Co8Ga (space group I4/mmm); r2SCAN meta-GGA; imaginary dielectric function ε$_{2}$ (interband only) at 3 eV: 13; imaginary dielectric function ε$_{2}$ (interband only) at 5 eV: 4.8
SrZrTaIr$_{2}$ (space group I$\bar{4}$m2, tetragonal); r2SCAN meta-GGA; imaginary dielectric function ε$_{2}$ (interband only) at 0.5 eV: 49; imaginary dielectric function ε$_{2}$ (interband only) at 0.75 eV: 41; imaginary dielectric function ε$_{2}$ (interband only) at 1 eV: 24; imaginary dielectric function ε$_{2}$ (interband only) at 1.25 eV: 14; imaginary dielectric function ε$_{2}$ (interband only) at 1.5 eV: 13; imaginary dielectric function ε$_{2}$ (interband only) at 2 eV: 13
Zr$_{6}$MnCu (space group I4/mmm, tetragonal); r2SCAN meta-GGA; imaginary dielectric function ε$_{2}$ (interband only) at 3 eV: 14; imaginary dielectric function ε$_{2}$ (interband only) at 5 eV: 8.8
SrRh$_{4}$Ge$_{6}$ (space group I$\bar{4}$2m, tetragonal); r2SCAN meta-GGA; imaginary dielectric function ε$_{2}$ (interband only) at 3 eV: 19; imaginary dielectric function ε$_{2}$ (interband only) at 5 eV: 9.2
LuCuGa$_{2}$ (space group Cmcm, orthorhombic); r2SCAN meta-GGA; imaginary dielectric function ε$_{2}$ (interband only) at 0.5 eV: 23; imaginary dielectric function ε$_{2}$ (interband only) at 0.75 eV: 16; imaginary dielectric function ε$_{2}$ (interband only) at 1 eV: 34; imaginary dielectric function ε$_{2}$ (interband only) at 1.25 eV: 30; imaginary dielectric function ε$_{2}$ (interband only) at 1.5 eV: 25; imaginary dielectric function ε$_{2}$ (interband only) at 2 eV: 26
InF (space group P4/nmm, tetragonal); r2SCAN+rVV10; imaginary dielectric function ε$_{2}$ (interband only) at 0.5 eV: 0.00; imaginary dielectric function ε$_{2}$ (interband only) at 0.75 eV: 0.00; imaginary dielectric function ε$_{2}$ (interband only) at 1 eV: 0.00; imaginary dielectric function ε$_{2}$ (interband only) at 1.25 eV: 0.00; imaginary dielectric function ε$_{2}$ (interband only) at 1.5 eV: 0.15; imaginary dielectric function ε$_{2}$ (interband only) at 2 eV: 6.3
Ti$_{10}$GeSb$_{6}$ (space group P$\bar{3}$1m, trigonal); r2SCAN meta-GGA; imaginary dielectric function ε$_{2}$ (interband only) at 0.5 eV: 67; imaginary dielectric function ε$_{2}$ (interband only) at 0.75 eV: 48; imaginary dielectric function ε$_{2}$ (interband only) at 1 eV: 42; imaginary dielectric function ε$_{2}$ (interband only) at 1.25 eV: 29; imaginary dielectric function ε$_{2}$ (interband only) at 1.5 eV: 23; imaginary dielectric function ε$_{2}$ (interband only) at 2 eV: 16
Y$_{2}$IrCu (space group Fm$\bar{3}$m, cubic); r2SCAN meta-GGA; imaginary dielectric function ε$_{2}$ (interband only) at 0.5 eV: 56; imaginary dielectric function ε$_{2}$ (interband only) at 0.75 eV: 62; imaginary dielectric function ε$_{2}$ (interband only) at 1 eV: 19; imaginary dielectric function ε$_{2}$ (interband only) at 1.25 eV: 11; imaginary dielectric function ε$_{2}$ (interband only) at 1.5 eV: 10; imaginary dielectric function ε$_{2}$ (interband only) at 2 eV: 8.7